Formula, Method, Remark, Result
HfSe₂(0001)/GeSb₂Te₄(0001) stack, r²SCAN+rVV10, -, work of separation (WoS) 0.260 J/m^2; shortest interfacial contact distance 3.64 Å; interface dipole 0.425 eV
CuGaTe₂(110)/cubic CdSe(110) stack, r²SCAN+rVV10, -, work of separation (WoS) 0.932 J/m^2; shortest interfacial contact distance 2.40 Å; interface dipole -0.108 eV
W(110)–N-terminated Ta₂N(0001) interface, r²SCAN+rVV10, -, interfacial cleavage energy 4.11 J/m^2; interfacial work of adhesion (bounded above by 2γ of the metal) 4.11 J/m^2; wetting angle θ 87 degrees; interlayer distance at the interface 1.36 Å
"LaTaO₄(001)/CuInS₂(110) stack, fit 2", r²SCAN+rVV10, -, work of separation (WoS) 0.953 J/m^2; shortest interfacial contact distance 2.05 Å; interface dipole -1.66 eV
Ag₂BaSnSe₄(010)/SrF₂(111) stack, r²SCAN+rVV10, -, work of separation (WoS) 0.29 J/m^2; shortest interfacial contact distance 2.65 Å; interface dipole 0.76 eV
CuZn(110)–Si-terminated Mo₃Si(110) interface, r²SCAN+rVV10, -, interfacial cleavage energy 2.67 J/m^2; interfacial work of adhesion (bounded above by 2γ of the metal) 2.67 J/m^2; wetting angle θ 49 degrees; interlayer distance at the interface 1.84 Å
monoclinic MoO₂(010)/Ti₂AlN(0001) stack, r²SCAN+rVV10, -, work of separation (WoS) 4.31 J/m^2; shortest interfacial contact distance 1.87 Å; contact potential difference V_CPD 1.36 eV
Ta₂B(001)/LiOH(001) stack, r²SCAN+rVV10, this method failed a lab check: work of separation, work of separation (WoS) 0.525 J/m^2
P-62m Pd2Si(11-21) on Pnma NdRhO3(011), r²SCAN+rVV10, this method failed a lab check: work of separation, work of separation (WoS) 2.47 J/m^2
TaSi₂(0001)/BaTiF₆(112̄0) stack, r²SCAN+rVV10, this method failed a lab check: work of separation, work of separation (WoS) 0.67 J/m^2
Al(111)–ε-TaN-type TaN(112̄0) interface, r²SCAN+rVV10, this method failed its lab check, interfacial cleavage energy 1.92 J/m^2; interfacial work of adhesion (bounded above by 2γ of the metal) 1.92 J/m^2
WB₂(0001)/CaSnF₆(011̄2) stack, r²SCAN+rVV10, this method failed a lab check: work of separation, work of separation (WoS) 1.72 J/m^2
Sb(0001)–baddeleyite-type ZrO₂(1̄11) interface, r²SCAN+rVV10, this method failed a lab check: a work of adhesion's change between two substrates, interfacial cleavage energy 0.43 J/m^2; interfacial work of adhesion (bounded above by 2γ of the metal) 0.43 J/m^2; wetting angle θ 64 degrees
"BeO(0001)A/BaMg₂Sb₂(0001) stack, fit 2", r²SCAN+rVV10, -, work of separation (WoS) 1.25 J/m^2; shortest interfacial contact distance 1.98 Å; interface dipole -1.29 eV
Ba₃Nb₂O₈(0001)/InSe(0001) (P6̄m2) stack, r²SCAN+rVV10, -, work of separation (WoS) 0.216 J/m^2; shortest interfacial contact distance 3.49 Å; interface dipole -0.405 eV
"Imm2 Cu2SnTe3(010) on Pm-3m HoHg(110), fit 2", r²SCAN+rVV10, -, work of separation (WoS) 1.43 J/m^2; shortest interfacial contact distance 2.64 Å; contact potential difference V_CPD 0.901 eV